Computed values

NpS2Br2 (space group C2/m, no. 12) was studied in r2SCAN+rVV10, where its enthalpy of formation equals -1.4 eV per atom.
Within r2SCAN meta-GGA, PdAuTeO6 (space group C2/c) is found to have an elastic constant C46 of 7.9 GPa.
Within r2SCAN meta-GGA, a tin dopant on a germanium site in Mg2YCu2Ge2 (space group R-3m, no. 166) (site fraction 1/8) is found to have a substitutional energy of 0.5 eV.
Within r2SCAN meta-GGA, Sr3Al2NpO9 (space group P-3m1, no. 164) is found to have a DOS effective mass md* of the conduction band of 22 mₑ, a conduction-band effective DOS at room temperature of 2.5e+21 cm^-3, an energy of the next same-spin conduction band above the lowest conduction band of 0.00 eV, a mh of 2.0 mₑ, a density-of-states mass md* for holes of 1.9 mₑ and a Nv at room temperature of 6.6e+19 cm^-3.
Interstitial Se in Al2Se3 (space group Cc) (in the growth that favours it most) was studied in r2SCAN with HSE06 band edges (remark: further charges may be stable), where its formation energy at the VBM for charge state 0 equals 1.30 eV and its formation energy at the VBM for charge state -2 equals 4.79 eV.
Within r2SCAN+rVV10, Rb2Ag2ZrSe4 (space group C222, no. 21) is found to have a hull distance of 0.0 meV atom⁻¹, a cohesive energy (E_coh) of 3.88 eV per atom and a mass per unit volume of 4.97 g/cm^3.
SrFe2Se4 (space group I4/m, no. 87) (+2.4% biaxial (001) strain at constant perpendicular cell length) was studied in GGA-PBEsol, where its nearest-neighbor distance averaged over all atoms equals 2.395 Å, its shortest bond length from Se to its first coordination sphere equals 2.245 Å and its distance from selenium to the furthest atom in its first coordination sphere equals 2.245 Å.
GeSe2 (space group I-42d, no. 122) (ε_biax = -1.5% in the (110) plane) was studied in r2SCAN meta-GGA, where its calculated min. direct gap equals 2.259 eV. Experiment gives unstrained GeSe2 (P21/c) a band gap of 2.5 eV (crystalline).
BiScIn2O6 (space group R3, no. 146) was studied in r2SCAN meta-GGA, where its hull distance equals 78 meV atom⁻¹, its cohesive energy (E_coh) equals 4.95 eV per atom, its mass per unit volume equals 7.23 g/cm^3 and its energy of formation including the spin-orbit interaction equals -2.082 eV per atom.
Na3Bi(BO3)2 (space group P21/c) was studied in r2SCAN meta-GGA, where its volume per atom equals 12 Å3/atom.
Ta3Fe (space group Pm-3n) was studied in r2SCAN meta-GGA, where its Fe spin moment magnitude (with SOC) equals 2.31 Bohr magnetons.
ordered Ge0.125Si0.875 (space group P-43m, no. 215) was studied in evGW0 from r2SCAN, where its lowest direct quasiparticle bandgap at the evGW₀ level equals 1.17 eV.